Calculated properties

We ran r2SCAN+U on RbMnHP3O10 (C2) and found that its Weiss temperature is 19 K.

When Cu2FeIrO4 (P-3m1) is calculated with r2SCAN+U, the Weiss temperature is -76 K.

When BaSr2F7 (C2/m) is calculated with DFT (r2SCAN), the Weiss temperature is -0.69 K.

We ran r2SCAN+U on Li4CrW2SbO12 (P1) and found that its Weiss temperature is -19 K.